DFT results

Task: estimate the PBE result for AuCuSb2 (P-3m1, No. 164).
Answer: conventional cell volume 87.96 Å³ and number of formula units Z 1

Q: What does r2SCAN give for LaRhTe (R3m, No. 160)?
A: The cell volume (hexagonal axes) is 1120 Å³ and the number of formula units Z is 15.

Task: estimate the PBEsol result for WMo2Ni (R-3m, No. 166).
Answer: cell volume V (hexagonal axes, Z = 3) 173.9 Å³

Task: estimate the PBEsol result for W2Mo2NbCrC6 (Cm) (remark: doubtful: it relaxed to a cell whose proportions differ from the given one's by over 8%).
Answer: unit cell volume 242.2 Å³ and number of formula units Z 2

Task: estimate the r²SCAN+rVV10 result for Cd2ICl3 (Cm, No. 8).
Answer: unit cell volume 675.0 Å³ and number of formula units Z 4

Task: estimate the r2SCAN result for LaYCu4 (C2/m).
Answer: cell volume V (Z = 4) 459.8 Å³

Q: What does LDA give for Ca3PdAg2 (P4/mmm, No. 123)?
A: The unit cell volume is 131.3 Å³, the number of atoms in the cell is 6 and the volume per atom is 21.89 Å³.

Task: estimate the GFN1-xTB (tight binding) result for ReW3S4Se4 (Imm2) (remark: doubtful: it relaxed to a cell whose proportions differ from the given one's by over 8%).
Answer: cell volume (24 atoms) 429.9 Å³